r²SCAN gives Sn3Ru5Mg2 [P6_3/mmc, no. 194] a unit cell volume of 326.4 Å³ and a number of formula units Z of 2.

HSE06 predicts that Zn3Cd2S2Se3 [Imm2, no. 44] has a unit cell volume (20 atoms) of 479.4 Å³.